First-principles data

ScMoSbO6 (P-1) by r2SCAN => unit cell volume (18 atoms) 232.0 Å³
K2FeGe3Se8 (P21) by PBE => unit cell volume (56 atoms) 1729 Å³, volume per atom 30.87 Å³
Ba2RuRhGe2 (P-4m2) by PBEsol => unit cell volume 152.9 Å³, number of atoms in the cell 6
LaPt2Si2 (P4/nmm) by PBE => unit cell volume (Z = 2) 184.8 Å³
Sc3Se2P2 (C2/m) by r2SCAN => unit cell volume 309.9 Å³, number of atoms in the cell 14, volume per atom 22.13 Å³
Ba2YInTe5 (Cmc21) by r2SCAN+D4 => unit cell volume 1318 Å³, number of atoms in the cell 36, volume per atom 36.61 Å³
BaAl2HfO6 (P4/mmm) by MACE-MPA-0 (machine-learned potential) => unit cell volume 108.4 Å³, number of formula units Z 1
RbMgBO3 (P213) by r2SCAN => unit cell volume 333.6 Å³, number of formula units Z 4, volume per atom 13.90 Å³